MoTeS on ZrSeS / r2SCAN+rVV10 with HSE06 band edges / electron barrier from the lower sheet into the upper 0.114 eV
Au<sub>4</sub>BC [P4/mmm, #123] / DFT-PBEsol / density of states within about 0.2 eV of the Fermi level 0.549 states/eV per atom
Si/Si0.40625Ge0.59375 on Si0.75Ge0.25(001) / HSE06 + spin-orbit coupling / electron barrier from the first layer into the second 0.368 eV / hole barrier from the first layer into the second -0.495 eV / calculated first layer's gap 0.961 eV / calculated second layer's gap 0.834 eV
AlB2-type zirconium diboride, dilute-limit Cu incorporation / DFT-r2SCAN (remark: it replaces B; with a chemical potential of -1.59 eV for the replaced atom) / heat of solution from its element 0.87 eV
Bi<sub>2</sub>Se<sub>2</sub>S [Pnma, #62] / r2SCAN+rVV10 / hole mass (along b) 0.87 m_e / hole mass (along c) 0.88 m_e / hole mass (along a) 1.8 m_e
cesium tetrathiotungstate (Cs<sub>2</sub>WS<sub>4</sub>) [Pnma, #62] / r2SCAN+rVV10 / field gradient Vzz (W) -1.31 ×10²¹ V/m² / field gradient's asymmetry (W) 0.87
MoSSe [Pnnm, #58] / rev-vdW-DF2 / volume 19 Å³ per atom
RuSr<sub>2</sub>H<sub>6</sub> [Fm-3m, #225] / DFT-r2SCAN / shear modulus 35 GPa / Young's modulus 85 GPa
HgMgSeS [R3m, #160] / HSE06 + spin-orbit coupling / undoped conductivity over relaxation time (600 K) 6.6e-05 ×10¹⁸ per Ω m s / undoped conductivity over relaxation time (900 K) 0.0047 ×10¹⁸ per Ω m s
CsTlIn2Br4 [P2/m] / AM05 / calculated band gap 2.2 eV
Ru<sub>2</sub>Mg<sub>3</sub>Y<sub>4</sub> [P2/m, #10] / DFT-r2SCAN / nearest neighbours (Ru–Ru) 2.46 Å / nearest neighbours (Y–Ru) 2.73 Å / nearest neighbours (Mg–Ru) 2.87 Å
zinc-blende gallium phosphide, interstitial arsenic diffusion, singly positive / RPA+ on HSE06's orbitals / migration barrier (in all three dimensions) 0.84 eV
ZrFeBr<sub>7</sub> [Pc, #7] / r2SCAN+U+rVV10 shifted to the HSE06 gap / calculated onset above band gap 0.04 eV / onset of direct absorption at 10 per μm 2.92 eV / direct absorption at 589 nm 0.00 per μm / efficiency of an ideal solar cell 0.5 μm thick by direct absorption 7.7 %
ZrMn2 [R-3m] / DFT-r2SCAN / nearest neighbours (Mn–Mn) 2.55 Å / nearest neighbours (Zr–Mn) 2.98 Å
Ga<sub>9</sub>Ru<sub>2</sub>Y<sub>3</sub> [Immm, #71] / DFT-r2SCAN / shear modulus 72 GPa / Young's modulus 178 GPa
Sc<sub>5</sub>GeSb<sub>2</sub> [Pnma, #62] / DFT-r2SCAN / states at the Fermi level 0.76 per eV per atom